Q: What does r2SCAN give for In$_3$GaAs$_3$Sb [Pmm2, #25] (remark: without LO-TO splitting)?
A: The highest zone-center phonon is 237 cm-1.

Task: estimate the r2SCAN result for BaPd2As2 [I4/mmm] (remark: without LO-TO splitting).
Answer: highest zone-center phonon 193 cm-1

Q: What does PBEsol give for Ir$_4$PdAuZn$_6$ [I4/mmm, #139] (remark: without LO-TO splitting)?
A: The highest zone-center phonon is 240 cm-1.

Q: What does r2SCAN+rVV10 give for ZnN$_4$H$_8$Cl$_2$ [C2/m, #12] (remark: without LO-TO splitting)?
A: The highest zone-center phonon is 3449 cm-1.